DFT results

crystal; symmetry; method; result
Ta₃In; P6₃/mmc; DFT (PBEsol); "unit cell volume (8 atoms) 147.3 Å³; volume per atom 18.41 Å³"
AlRhO₃; P6₃/mmc; DFT (r2SCAN); "unit cell volume 97.80 Å³; number of formula units Z 2"